Simulation summary

| formula | symmetry | theory | result |
|---|---|---|---|
| Rh3Th7 | P63mc | MS2 | unit cell volume (20 atoms) 523.4 Å³ |
| Mg4Pd2SrY | Amm2 | r2SCAN | unit cell volume (16 atoms) 373.9 Å³ |
| Li2Na2O6TeZn | C2 | r2SCAN | unit cell volume 251.8 Å³; number of formula units Z 2; volume per atom 10.49 Å³ |
| CN4Ti2W3 | P3m1 | r2SCAN+rVV10 | unit cell volume (Z = 1) 99.83 Å³ |